{"compound": "BaCuAgVS₄", "space_group": "No. 5", "method": "DFT-LDA", "calculated E_gap [eV]": 0.00}